ordered In0.5Ga0.5O (R-3m, No. 166), (11-20) surface plane, 6.0 Å thick film by HISS → calculated lowest direct bandgap 0.353 eV
ordered Cd0.8Zn0.2S0.8Te0.2 (Imm2, No. 44) by HSE06 → calculated lowest direct bandgap 1.522 eV
MgS (magnesium monosulfide) (P4_2/mnm, No. 136), ε_biax = +2% in the (110) plane by HSE06 → calculated lowest direct bandgap 4.268 eV
hexagonal zinc monoselenide, uniaxial strain ε = -1.5% along [1-100] by GLLB-SC → calculated lowest direct bandgap 2.183 eV [experiment: unstrained ZnSe (wurtzite, P63mc): band gap 2.8 eV (300 K, direct)]
stannite Cu2ZnSiTe4, uniaxial strain ε = +1.5% along [110] by HSE06 → calculated lowest direct bandgap 1.087 eV [experiment: unstrained Cu2ZnSiTe4 (stannite, I-42m): band gap 1.47 eV (300 K, direct)]
rock-salt NaCl (Fm-3m), +0.8% biaxial strain in the (110) plane by rSCAN → calculated lowest direct bandgap 5.955 eV [experiment: unstrained NaCl (NaCl type, Fm-3m): band gap 8.5 eV]
SnTaNbO6 (Cm, No. 8) by LDA → calculated lowest direct bandgap 2.694 eV
ordered KZr0.5Ti0.5O3 (Cm, No. 8), ε = +1.6% along [100], all other strain components zero by r2SCAN → calculated lowest direct bandgap 2.787 eV
CsK2Br3 (Immm, No. 71), at 4 GPa by evGW@r2SCAN → calculated lowest direct bandgap 8.036 eV
RhGaSe3 (P2_1/m, No. 11), 2D slab, 3 monolayers by TASK → calculated lowest direct bandgap 1.137 eV
MgCdZnS3 (P1, No. 1), at the lattice parameters of MgCdZnSe3 by GW (G₀W₀@PBE) → calculated lowest direct bandgap 2.681 eV
Lu2MoO6 (I-42m, No. 121), (101) surface plane, 7.7 Å thick film by HISS → calculated lowest direct bandgap 5.835 eV
ScInAlN3 (P3m1, No. 156), ε_biax = -1% in the (0001) plane by r2SCAN+rVV10 → calculated lowest direct bandgap 2.578 eV
BePbN2 (I-42d, No. 122) by HSE06 → calculated lowest direct bandgap 1.188 eV
In4Al3P6Sb (Cm, No. 8), applied [001]–[010] shear of +1.5% by HSE06 → calculated lowest direct bandgap 1.792 eV, strain energy per atom 0.808 meV/atom, shear component of the stress tensor 0.707 GPa
ordered Sc0.25Ga0.25In0.25Al0.25N (Pm, No. 6) by LAK → calculated lowest direct bandgap 2.299 eV
LuAgSSe (R-3m, No. 166), ε_biax = -1.5% in the (11-20) plane by HISS → calculated lowest direct bandgap 2.812 eV
Hg6TeSe5 (P1), on the lattice of Cd6TeSe5 by HSE06 → calculated lowest direct bandgap 1.000 eV
Cs4HClBr2 (P2/m, No. 10) by DD-RSH-CAM → calculated lowest direct bandgap 6.109 eV
Zn2ZrF8 (C2/m, No. 12) by HSE06 → calculated lowest direct bandgap 7.374 eV
Sr3Li2Mg2P4 (P-3m1, No. 164) by r2SCAN+SOC → calculated lowest direct bandgap 2.168 eV
cubic aluminum monophosphide, ε_biax = -3% in the (111) plane by r2SCAN0 → calculated lowest direct bandgap 5.118 eV [experiment: unstrained AlP (zincblende, F-43m): smallest direct gap 3.62 eV (300 K, excitonic gap, photoluminescence)]
MgAl2O4 (Cmcm), +3.6% biaxial strain in the (001) plane, other dimensions held by BLYP → calculated lowest direct bandgap 4.787 eV
AgH4C2N3S2 (P2_1/c, No. 14) by GW (G₀W₀@PBEsol) → calculated lowest direct bandgap 3.937 eV